Crystal & Space group & Method & Electrons per atom (filled shells, La 5d) & Band centre from the Fermi level (filled shells, La 5d) [eV] & Electrons per atom (filled shells, La 4f) & Band centre from the Fermi level (filled shells, La 4f) [eV] & Electrons per atom (filled shells, Pd 4d) & Band centre from the Fermi level (filled shells, Pd 4d) [eV] \\
\hline
La2Pd3AuGa4 & P-4m2 & r2SCAN & 2.0 & -2.41 & 0.2 & -1.80 & 9.2 & -3.38 \\